First-principles data

When BiAlO₃ in R3m, no. 160 is calculated with r²SCAN (remark: signs depend on the cell's orientation), the second-harmonic coefficient (d31) is -11.2 pm/V, the second-harmonic coefficient (d22) is 7.32 pm/V and the second-harmonic coefficient (d33) is -0.41 pm/V.

When Ag₂InGaSe₄ in I-4, no. 82 is calculated with HSE06+D3, the formation energy is -0.51 eV/atom.